Calculated properties

r2SCAN+rVV10 predicts that AgIn<sub>5</sub>Se<sub>8</sub> [C2, #5] has a mean Bader basin volume (Ag) of 23.4 Å³, a mean Bader basin volume (In) of 21.1 Å³ and a mean Bader basin volume (Se) of 33.5 Å³.
r2SCAN gives BaMoON<sub>2</sub> [C222<sub>1</sub>, #20] a mean Bader basin volume (Ba) of 21.9 Å³, a mean Bader basin volume (Mo) of 9.8 Å³, a mean Bader basin volume (O) of 12.8 Å³ and a mean Bader basin volume (N) of 13.6 Å³.